rhombohedral ZnAlPTe (space group #160) by PET-OMat-S (machine-learned potential) => volume of the unit cell (hexagonal axes, Z = 3) 296.1 Å³
monoclinic WMoO₆ (tungsten molybdenum oxide) (space group #7) by r2SCAN meta-GGA => volume of the unit cell 211.4 Å³, number of formula units Z 2, volume per atom 13.21 Å³
cubic Na₂LaRuO₆ (sodium lanthanum ruthenium oxide) (space group #225) by r2SCAN meta-GGA => volume of the unit cell (40 atoms) 596.5 Å³
BaCrRuH6 (space group P43) by r2SCAN meta-GGA => volume of the unit cell 410.4 Å³, number of formula units Z 4
triclinic Cu₂NiO₄ (copper nickel oxide) (space group #2) by r2SCAN+U => volume of the unit cell 71.82 Å³, number of formula units Z 1, volume per atom 10.26 Å³
rhombohedral Au₃NbSeTe₃ (space group #160) by r2SCAN meta-GGA => volume of the unit cell (hexagonal axes) 725.7 Å³, number of atoms in the cell 24, volume per atom 30.24 Å³
monoclinic SnGe₄C (space group #8) by r2SCAN meta-GGA => volume of the unit cell (Z = 2) 244.2 Å³
InGeSb (space group R-3m) by DFT-LDA => volume of the unit cell (hexagonal axes, 18 atoms) 545.5 Å³, volume per atom 30.31 Å³
tetragonal Ti₃NbCo₄ intermetallic (space group #123) by GGA-PBEsol => volume of the unit cell (8 atoms) 102.5 Å³, volume per atom 12.81 Å³
orthorhombic Sc₄SbTe₃ (space group #65) by r2SCAN meta-GGA => volume of the unit cell (Z = 2) 410.3 Å³, volume per atom 25.65 Å³
trigonal strontium zinc niobate (space group #164) by MACE-MPA-0+D3(BJ) (machine-learned potential) => volume of the unit cell (15 atoms) 197.9 Å³
orthorhombic Al₅N₃PAs (space group #44) by r2SCAN meta-GGA => volume of the unit cell 280.8 Å³, number of formula units Z 2, volume per atom 14.04 Å³